Simulation summary

- Sc5IrGa2 (I4/mcm): r²SCAN closest Ga–Ga contact distance 2.43 angstrom, NN Sc–Ga separation 2.74 angstrom, NN Sc–Ir separation 2.89 angstrom